Calculated properties

formula & space group & system & functional & result & experiment \\
\hline
triclinic In$_{2}$GeS$_{5}$ & P1, no. 1 & - & PBEsol+D3 & calculated smallest direct gap 1.708 eV & - \\
monoclinic ordered Sc$_{0.4}$In$_{0.4}$Al$_{0.2}$N & C2/m, no. 12 & - & HSE06 & calculated smallest direct gap 2.788 eV & - \\
monoclinic C$_{8}$H$_{6}$Te$_{2}$ & P2$_{1}$/c, no. 14 & - & PBEsol+D3(BJ) & calculated smallest direct gap 1.944 eV & - \\
triclinic PtS$_{2}$Cl$_{6}$ & P$\bar{1}$, no. 2 & at 4 GPa & DD-PBE0 & calculated smallest direct gap 3.204 eV & - \\
monoclinic PtSSe & C2/m, no. 12 & +2.4% biaxial strain in the (100) plane & rev-vdW-DF2 & calculated smallest direct gap 0.707 eV & - \\
Be3ZnSe4 & P-43m & - & M05-2X & calculated smallest direct gap 5.701 eV & - \\
tetragonal Zn$_{2}$SnSe$_{4}$ & I$\bar{4}$, no. 82 & at 6 GPa & PBEsol & calculated smallest direct gap 0.791 eV & - \\
monoclinic C$_{6}$H$_{3}$F$_{3}$ & C2/c, no. 15 & - & HSE12 & calculated smallest direct gap 6.034 eV; harmonic mean of the directional hole effective masses 4.633 m₀ & - \\
monoclinic CdN$_{6}$ & C2, no. 5 & +1.2% uniaxial strain along [100] & HSE06 & calculated smallest direct gap 3.624 eV & - \\
cubic CsLuRuH$_{6}$ & F$\bar{4}$3m, no. 216 & - & PBEsol & calculated smallest direct gap 1.868 eV & - \\
orthorhombic Cd$_{2}$SnSe$_{2}$S$_{2}$ & Fmm2, no. 42 & - & PBEsol & calculated smallest direct gap 1.150 eV & - \\
C4OS5 & Pc & - & r2SCAN+D4 & calculated smallest direct gap 1.809 eV & - \\
thorianite (ThO$_{2}$) & - & - & MS0 & calculated smallest direct gap 4.992 eV & band gap 5.75 eV \\
cubic Ba$_{2}$TiSnO$_{6}$ & Fm$\bar{3}$m, no. 225 & - & B3LYP & calculated smallest direct gap 4.975 eV & - \\
orthorhombic Y$_{3}$TaO$_{7}$ & Cmcm, no. 63 & +2.25% shear strain between [001] and [100] & HSE06 & calculated smallest direct gap 5.258 eV; strain energy per atom 2.174 meV per atom; shear component of the stress tensor 2.364 GPa & - \\
monoclinic Ca$_{3}$Ta$_{2}$O$_{8}$ & C2/m, no. 12 & on the lattice of Ca3V2O8 & r2SCAN+D3(BJ)-ATM & calculated smallest direct gap 4.969 eV & - \\